First-principles data

trigonal HfSnS<sub>2</sub>Te<sub>2</sub> (No. 156) by rVV10 => N(E) within ~0.2 eV of E<sub>F</sub> 0.300 states/eV per atom
orthorhombic Bi<sub>2</sub>CuScS<sub>5</sub> (No. 36) by r2SCAN meta-GGA => maximum thickness-shear-mode (TSM) coupling coefficient k² 21.2 %, maximum e<sub>31</sub>,f 0.91 C/m2, energy-harvesting figure of merit FOM_max 2.9 GPa
tetragonal ScCoC<sub>2</sub> (No. 129) by r²SCAN + SOC (remark: The undoped crystal's own electrons and holes change the coefficient by 10 μV/K or more up to 10²⁰ per cm³ at 300 K, up to 10²¹ at 600 K and up to 10²¹ at 900 K, and the second set's often at heavier doping and lower temperature too. Those values, of which some even have their sign reversed, hang on the overlap, and on giving electrons and holes the same relaxation time. r2SCAN can close a real gap) => intrinsic conductivity normalised by the relaxation time τ at room temperature 160 ×10¹⁸ per Ω m s, intrinsic conductivity normalised by the relaxation time τ at 600 K 160 ×10¹⁸ per Ω m s, intrinsic conductivity normalised by the relaxation time τ at 900 K 170 ×10¹⁸ per Ω m s
corundum (Al<sub>2</sub>O<sub>3</sub>), sulfur atom occupying an oxygen lattice site (S<sub>O</sub>) by r²SCAN with HSE06 band edges (remark: further charges may be stable) => unpaired electron count at charge +4 0.00, unpaired electron count at charge +2 0.00, unpaired electron count at charge +1 1, unpaired electron count at charge 0 0.00
monoclinic Fe<sub>3</sub>B<sub>7</sub>O<sub>14</sub> (No. 9), calculated at 600 K by r²SCAN+U => a-axis κ<sub>ph</sub> within one 100 nm crystallite 4.2 W m⁻¹ K⁻¹, lattice thermal conductivity along the b axis within a single 100 nm grain 4.2 W m⁻¹ K⁻¹, intragranular κ<sub>lat</sub> along the c axis (grain size 100 nm) 4.1 W m⁻¹ K⁻¹
tetragonal TiV2AuN (P4/mmm, #123) by r2SCAN meta-GGA => absolute value of eQV_zz/h at the vanadium nucleus 7.67 MHz, highest V NQR frequency 1.63 MHz, EFG V<sub>zz</sub> (N) -0.27 ×10²¹ V/m², asymmetry parameter of the electric field gradient at N 0.16, absolute value of eQV_zz/h at the nitrogen nucleus 0.135 MHz, highest N NQR frequency 0.106 MHz
Co2GeO5 (C2/m) by r²SCAN+U => D<sub>calc</sub> 5.16 g/cm3, formation energy with respect to competing phases 259 meV per atom
Y4RhTe2S (P2/m) by r²SCAN+rVV10 => ρλ figure of merit along the worst transport axis 34.4 ×10⁻¹⁶ Ω m²
MgCd3Te2S2 (Fmm2) by evGW@r²SCAN => computed E<sub>gap</sub> 2.1 eV
rhombohedral CrMoF<sub>6</sub> (No. 148) by r²SCAN+U => Curie temperature T<sub>C</sub> 31 K, mean-field ordering temperature 41 K, Curie-Weiss temperature θ<sub>CW</sub> -33 K, magnon energy bandwidth 7.6 meV
tetragonal Sc<sub>2</sub>PdGa (No. 123) by r2SCAN meta-GGA => ρλ figure of merit along the worst transport axis 18.5 ×10⁻¹⁶ Ω m²
(010)-oriented monoclinic C<sub>12</sub>H<sub>6</sub>KN<sub>4</sub>O<sub>2</sub>S surface (No. 11), terminated by O over KC<sub>12</sub>N<sub>4</sub>H<sub>6</sub>S, from the bulk band edges by r²SCAN+rVV10 => surface EA 4.5 eV
tetragonal TiNiAl<sub>2</sub> (No. 123) by RPA@r²SCAN => formation enthalpy -0.5 eV/atom
orthorhombic VRu<sub>3</sub>Si (No. 63) by r2SCAN meta-GGA => imaginary part of the dielectric constant due to interband transitions at 3 eV 28, imaginary part of the dielectric constant due to interband transitions at 5 eV 11
hafnium yttrium lanthanum oxide glass (Hf<sub>0.76</sub>Y<sub>0.18</sub>La<sub>0.06</sub>O<sub>1.88</sub>) by r²SCAN+rVV10 (remark: a learned potential made the glass; this method failed its lab check; its conductivities tend to be low) => AF thermal conductivity at 600 K 0.997 W m⁻¹ K⁻¹
tetragonal Y<sub>2</sub>InGe<sub>2</sub> (No. 127) by r2SCAN meta-GGA => D<sub>calc</sub> 6.37 g/cm3, formation energy with respect to competing phases -1 meV per atom, E<sub>coh</sub> per atom 4.49 eV/atom, DOS(E<sub>F</sub>) 0.44 per eV per atom